Simulation summary

With r2SCAN meta-GGA, we obtain for LaMnTiSi2 in I-4m2 (in the unit cell of LaMnTiGe2) (remark: doubtful) a density of states within about 0.2 eV of the Fermi energy of 0.703 states/eV per atom, a spin polarisation in the vicinity of the Fermi level of -33.58 %, a maximum atom-resolved spin moment of 3.692 Bohr magnetons and an atomic orbital magnetic moment (most magnetic element) of 0.009 Bohr magnetons.